zinc aluminate spinel in Fd3̄m, No. 227; Meep, on r²SCAN with the gap of HSE06; efficiency η of a metalens zone (λ = 532 nm): 14.6 %